Calculated properties

Formula  Symmetry  Case  Functional  Remark  Result
LiSc2Ir  Fm-3m  -  r2SCAN  -  spin polarisation of the current, negative for the minority spin 0.00 %; lowest plasma frequency of any direction 4.01 eV; highest plasma frequency of any direction 4.01 eV; resistivity times mean free path 13.2 10⁻¹⁶ Ω m²; resistivity times mean free path, along the best axis 13.2 10⁻¹⁶ Ω m²; resistivity times mean free path, along the worst axis 13.2 10⁻¹⁶ Ω m²
amorphous Si41H33C26 at 2.101 g/cm³  -  -  r2SCAN with HSE06's shift  a learned potential made the glass; this method failed a lab check: refractive index  refractive index at 633 nm 2.544
AuInSe2  I-42m  at 300 K  r2SCAN+rVV10  -  lattice thermal conductivity 2.3 W/(m K); isotopically pure lattice thermal conductivity 2.3 W/(m K); lattice thermal conductivity in 100 nm grains 1.7 W/(m K); lattice thermal diffusivity 1.6 mm²/s; isochoric heat capacity 1.44 MJ/(m³ K); heat capacity weighted anharmonic linewidth percent of frequency 2.6
barium uranate  Pbcm  -  r2SCAN  -  electrons per atom (filled shells, Ba 5p) 5.9; band centre from the valence band top (filled shells, Ba 5p) -10.43 eV; electrons per atom (filled shells, U 6d) 1.7; band centre from the valence band top (filled shells, U 6d) -3.03 eV; electrons per atom (filled shells, U 5f) 2.5; band centre from the valence band top (filled shells, U 5f) -1.70 eV
(100)-oriented LuCuAs2 surface  P4/nmm  3.8 Å film  mBEEF  doubtful  work function 4.51 eV
film of fcc Th (100) on orthorhombic BaTiO3 (100)  -  -  r2SCAN+rVV10  this method failed a lab check: work of separation  work of separation 2.49 J/m²
HfPdGa  P-62m  -  r2SCAN  -  formation energy -0.74 eV/atom
YSc2AlO  P4/mmm  -  r2SCAN  -  mean Bader basin volume (Y) 16.6 Å³; mean Bader basin volume (Sc) 13.3 Å³; mean Bader basin volume (Al) 35.8 Å³; mean Bader basin volume (O) 12.2 Å³